Calculated properties

compound & symmetry & functional & result \\
\hline
tetragonal NbMo$_4$As$_4$ & I4/m & r2SCAN & unit-cell volume (18 atoms) 310.7 Å³; volume per atom 17.26 Å³ \\
monoclinic TlCrTiCl$_6$ & C2/c & r2SCAN+U+rVV10 & conventional cell volume 989.3 Å³; number of atoms in the cell 36 \\
TaVSi3C5 & Cm & r2SCAN & conventional cell volume (20 atoms) 226.8 Å³ \\
ScPtSn & P-62c & r2SCAN & volume of the conventional unit cell (Z = 6) 350.5 Å³ \\